DFT results

KAlMo₂O₈ (potassium aluminum molybdate) in No. 164; PET-MAD-S 1.6 (machine-learned potential); volume of the unit cell (Z = 1) 188.6 Å³; volume per atom 15.72 Å³
BaMnGe2Cl8 in P-1; r²SCAN+U+rVV10; volume of the unit cell (Z = 1) 324.2 Å³
TaNb₃C₂N₂ in No. 25; PBE; volume of the unit cell 87.62 Å³; number of atoms in the cell 8; volume per atom 10.95 Å³
Mg₃Hg₂In in No. 51; PBEsol; volume of the unit cell 252.1 Å³; number of atoms in the cell 12
TiNbSn₂ in No. 6; r2SCAN; volume of the unit cell 882.2 Å³; number of atoms in the cell 44
AlF3 in P21/m; r2SCAN; volume of the unit cell 430.1 Å³; number of formula units Z 8
MoWS3Se in P3m1; PBE+D3(BJ); volume of the unit cell (6 atoms) 107.6 Å³
zinc-blende mercuric selenide in No. 216; PBEsol; volume of the unit cell (Z = 4) 231.3 Å³; volume per atom 28.91 Å³
U₂S₃OCl₄ in No. 160; rVV10; volume of the unit cell (hexagonal axes) 772.9 Å³; number of formula units Z 3; volume per atom 25.76 Å³
Ni2Al in I4/mmm; MACE-MPA-0 (machine-learned potential); volume of the unit cell (6 atoms) 69.63 Å³
InGaTe₂ in No. 23; PET-OMat-S (machine-learned potential); volume of the unit cell 500.4 Å³; number of formula units Z 4
Li₄CuBr₅ in No. 160; PET-OMat-S (machine-learned potential); volume of the unit cell (hexagonal axes, Z = 3) 746.6 Å³
hexagonal sodium bismuthide in No. 194; SevenNet-l3i5 (machine-learned potential); volume of the unit cell (8 atoms) 254.1 Å³
InAl₂P₂As in No. 156; PBEsol; volume of the unit cell 273.6 Å³; number of atoms in the cell 12; volume per atom 22.80 Å³
Nd2CoNiSi2 in P-4m2; r²SCAN+rVV10; volume of the unit cell (6 atoms) 113.4 Å³; volume per atom 18.90 Å³
W₆PtAl in No. 200; MACE-MPA-0 (machine-learned potential); volume of the unit cell 125.4 Å³; number of atoms in the cell 8; volume per atom 15.67 Å³
Mg₃S₂Se in No. 157; PET-OMat-S (machine-learned potential); volume of the unit cell (12 atoms) 291.6 Å³
SiO₂ (silicon dioxide) in No. 155; Tersoff (force field); volume of the unit cell (hexagonal axes) 465.3 Å³; number of formula units Z 9
Ag₂CuAl₃ in No. 156; r²SCAN+D3(BJ)-ATM+SOC; volume of the unit cell (6 atoms) 91.75 Å³
Zn2CdO3 in Cmc21; SevenNet-0+D3(BJ) (machine-learned potential); volume of the unit cell 323.2 Å³; number of formula units Z 4
zinc-blende GaSb in F-43m; rev-vdW-DF2; volume of the unit cell 241.7 Å³; number of formula units Z 4
CaB₂O₄ (calcium metaborate) in No. 173; r2SCAN; volume of the unit cell (56 atoms) 500.6 Å³
GeSb2Te4 in I-4m2; optB88-vdW; volume of the unit cell (Z = 2) 467.6 Å³
SrP₂ in No. 139; PBE; volume of the unit cell (Z = 2) 152.6 Å³; volume per atom 25.44 Å³
RbLi2BiBrCl5 in P1; r2SCAN; volume of the unit cell 308.1 Å³; number of atoms in the cell 10
SrTlO6Cl in P312; r2SCAN; volume of the unit cell 124.2 Å³; number of formula units Z 1
In₃AlP₃Sb in No. 160; LDA; volume of the unit cell (hexagonal axes) 615.2 Å³; number of formula units Z 3; volume per atom 25.63 Å³
LiCoOSe in No. 160; PBEsol; volume of the unit cell (hexagonal axes) 148.3 Å³; number of formula units Z 3
RuRh2Al3 in P4/mmm; TPSS; volume of the unit cell (6 atoms) 80.05 Å³; volume per atom 13.34 Å³
Li₅PS in No. 123; HSE06; volume of the unit cell (Z = 1) 97.57 Å³; volume per atom 13.94 Å³
BaGa₂B₂O₇ in No. 155; PBEsol; volume of the unit cell (hexagonal axes, 36 atoms) 559.9 Å³
hexagonal close-packed magnesium metal; MACE-MPA-0 (machine-learned potential); volume of the unit cell 45.51 Å³; number of atoms in the cell 2; volume per atom 22.76 Å³